| compound | symmetry | theory | result |
|---|---|---|---|
| Rb2PtF4Cl2 | I4/mmm | r2SCAN | unit-cell volume (Z = 2) 370.1 Å³; volume per atom 20.56 Å³ |
| VCsTe2 | C2/c, #15 | r²SCAN+rVV10 | unit-cell volume 627.4 Å³; number of atoms in the cell 16 |
| VTaN2 | P-6m2, #187 | revTPSS | unit-cell volume 39.00 Å³; number of formula units Z 1 |
| CrMoPt2Ni12 | Cmmm | PBEsol | unit-cell volume (32 atoms) 363.0 Å³ |
| Zn2BeTe3 | P3m1, #156 | r²SCAN0 | unit-cell volume (6 atoms) 158.2 Å³; volume per atom 26.37 Å³ |
| In4Sc3Y5N12 | I-4m2, #119 | MACE-MPA-0+D3(BJ) (machine-learned potential) | unit-cell volume (Z = 2) 630.9 Å³ |
| CoNiRuSi6 | Imm2 | PET-OMat-S (machine-learned potential) | unit-cell volume 248.9 Å³; number of atoms in the cell 18; volume per atom 13.83 Å³ |
| Bi2RbKF8 | P2/m, #10 | PBEsol | unit-cell volume 211.5 Å³; number of atoms in the cell 12; volume per atom 17.62 Å³ |
| Li2PbO3 | C2/c | HSE06 | unit-cell volume (24 atoms) 254.9 Å³ |
| NiZrSi2 | Pmn21, #31 | LDA | unit-cell volume (8 atoms) 109.4 Å³ |
| MoWS2Te2 | Cm, #8 | r²SCAN+D3(BJ) | unit-cell volume 265.7 Å³; number of formula units Z 2 |
| W2Ta | Fd-3m, #227 | PBEsol | unit-cell volume 408.5 Å³; number of formula units Z 8 |
| AgBa3Si2O8 | C2/m, #12 | r2SCAN | unit-cell volume 422.0 Å³; number of formula units Z 2 |
| VMnLiO4 | Cmcm, #63 | PBE | unit-cell volume (28 atoms) 318.6 Å³; volume per atom 11.38 Å³ |
| Bi2Rb3Cl9 | P321, #150 | r²SCAN+rVV10 | unit-cell volume 450.1 Å³; number of atoms in the cell 14 |
| Pd3Ti2ZrSi3 | P3m1, #156 | PET-OMat-S (machine-learned potential) | unit-cell volume (Z = 1) 157.9 Å³ |
| CsGeI2Br | Pmmm | SevenNet-0 (machine-learned potential) | unit-cell volume (5 atoms) 202.8 Å³ |
| VZr3C2N2 | P-6m2, #187 | PET-OMAD-S (machine-learned potential) | unit-cell volume (8 atoms) 89.17 Å³ |
| Rb2Si2O5 | C2/c, #15 | PBEsol | unit-cell volume (72 atoms) 1214 Å³; volume per atom 16.86 Å³ |
| Si4GeSn3 | P3m1, #156 | r²SCAN+D3(BJ) | unit-cell volume 204.2 Å³; number of formula units Z 1 |
| VNbCB | R3m | r²SCAN+rVV10 | unit-cell volume (hexagonal axes) 126.0 Å³; number of atoms in the cell 12 |
| NiCo3RuSi10 | Cm, #8 | PBEsol | unit-cell volume 390.3 Å³; number of atoms in the cell 30 |
| Ga2InTe2Se | Cm, #8 | r²SCAN+rVV10 | unit-cell volume 734.0 Å³; number of atoms in the cell 24 |
| ZnCdTe2 | P-4m2, #115 | PBE | unit-cell volume 131.0 Å³; number of formula units Z 1 |